compound  symmetry  case  functional  mean lattice thermal conductivity κL at room temperature (BTE, machine learning potential) [W/mK]  lattice contribution to the thermal conductivity at room temperature, maximum over all directions (Boltzmann transport, machine-learnt potential) [W/mK]  lowest directional lattice thermal conductivity at room temperature from the Boltzmann transport equation with a machine-learning interatomic potential [W/mK]  κph anisotropy ratio (max/min, 300 K, MLFF + BTE)  average isotopically pure lattice thermal conductivity at room temperature (BTE, machine-learning potential) [W/mK]  MLIP-predicted mean relative line width of the phonon modes at room temperature from the Peierls-Boltzmann equation [%]
NaLa6In3Te14  P3  temperature: 300  Boltzmann equation in PET-MAD, on a structure that the potential relaxed and DFT didn't  0.52  0.57  0.50  1.15  0.53  2.57